[r2SCAN] Zr2Ru5AlSi2 in P4/mbm, tetragonal: bulk elastic modulus = 215 GPa